Calculated properties

TiNbSe4 in P2/m
functional: HSE06+D3(BJ)
conventional cell volume: 119.7 Å³
number of atoms in the cell: 6
volume per atom: 19.96 Å³